r2SCAN+rVV10 run on KPdTe (space group #129) finished: cell volume V (Z = 2) = 165.7 Å³
OFR2 run on MoNi₃ (space group #47) finished: cell volume V (Z = 1) = 46.31 Å³
DFT-r2SCAN run on Na₃TiOF₅ (space group #4) finished: cell volume V (Z = 2) = 249.4 Å³
r2SCANh run on Sr2InTaO6 (space group I4/m) finished: cell volume V (20 atoms) = 266.6 Å³, volume per atom = 13.33 Å³
DFT-r2SCAN run on La₄Ga₃FeO₁₂ (space group #2) finished: cell volume V (Z = 1) = 238.6 Å³, volume per atom = 11.93 Å³
DFT-r2SCAN run on TaGe₂ (space group #139) finished: cell volume V (6 atoms) = 96.56 Å³
MACE-MPA-0 (machine-learned potential) run on Na2Nb2O3Se3 (space group R3) finished: cell volume V (hexagonal axes) = 564.1 Å³, number of atoms in the cell = 30
DFT-PBEsol run on AgAl (space group #166) finished: cell volume V (hexagonal axes) = 97.23 Å³, number of atoms in the cell = 6, volume per atom = 16.20 Å³
DFT (LDA) run on In₃GaP₄ (space group #115) finished: cell volume V = 188.3 Å³, number of atoms in the cell = 8, volume per atom = 23.54 Å³
optB88-vdW run on TaS₂ (space group #166) finished: cell volume V (hexagonal axes, Z = 6) = 353.5 Å³
PBE+D3 run on Cs₂SnBrI₅ (space group #107) finished: cell volume V = 817.8 Å³, number of atoms in the cell = 18, volume per atom = 45.43 Å³
PET-MAD-S 1.6 (machine-learned potential) run on CsInSe (space group #63) finished: cell volume V = 437.4 Å³, number of atoms in the cell = 12, volume per atom = 36.45 Å³
SCAN+rVV10 run on Sn₃GeTe₄ (space group #221) finished: cell volume V = 239.9 Å³, number of formula units Z = 1
DFT-r2SCAN run on ScTlSe₂ (space group #166) finished: cell volume V (hexagonal axes) = 314.5 Å³, number of formula units Z = 3
CAM-B3LYP run on stannite Cu₂ZnGeSe₄ finished: cell volume V (16 atoms) = 356.7 Å³
PET-OMAD-S (machine-learned potential) run on HfNbWAl₉ (space group #42) finished: cell volume V (Z = 4) = 753.3 Å³
BLYP run on Li2SrSnTeSe3 (space group Cm) (remark: doubtful: it relaxed to a cell whose proportions differ from the given one's by over 8%) finished: cell volume V = 486.7 Å³, number of atoms in the cell = 16
DFT-r2SCAN run on Mg3CdTa2O9 (space group P3c1) finished: cell volume V (30 atoms) = 340.5 Å³
DFT-r2SCAN run on BaCaHf₂O₆ (space group #225) finished: cell volume V = 564.3 Å³, number of atoms in the cell = 40
r2SCAN+rVV10 run on Ba₂SrMn₂O₈ (space group #166) finished: cell volume V (hexagonal axes, 39 atoms) = 578.2 Å³
DFT-r2SCAN run on Mn₃Ga₄Si₃N₁₀ (space group #5) finished: cell volume V = 435.2 Å³, number of formula units Z = 2
rev-vdW-DF2 run on AlBNP (space group #8) finished: cell volume V = 205.2 Å³, number of atoms in the cell = 16
EAM (force field) run on MgAl (space group #123) finished: cell volume V = 37.74 Å³, number of atoms in the cell = 2
DFT-r2SCAN run on Na2GeIrO6 (space group P21/c) finished: cell volume V = 204.6 Å³, number of atoms in the cell = 20
PET-OMAD-S (machine-learned potential) run on CsVOBrCl₃ (space group #1) finished: cell volume V = 194.9 Å³, number of atoms in the cell = 7
GFN1-xTB (tight binding) run on B4N3As (space group Imm2) (remark: doubtful: it relaxed to a cell whose proportions differ from the given one's by over 8%) finished: cell volume V (Z = 2) = 163.8 Å³, volume per atom = 10.23 Å³
DFT-PBEsol run on In₄ScAlAs₅N (space group #156) finished: cell volume V (12 atoms) = 298.6 Å³
GAM run on AgGa (space group #221) finished: cell volume V (2 atoms) = 36.65 Å³
DFT-HSE06 run on L12 PtPd₃ finished: cell volume V (Z = 1) = 59.65 Å³
DFT-r2SCAN run on nacaphite (Na₂Ca(PO₄)F) finished: cell volume V = 912.2 Å³, number of atoms in the cell = 72
DFT-PBEsol run on BaNi₂As₂ (space group #12) finished: cell volume V (Z = 2) = 194.2 Å³, volume per atom = 19.42 Å³
DFT-r2SCAN run on Al₅Se₈ (space group #216) finished: cell volume V = 1139 Å³, number of atoms in the cell = 52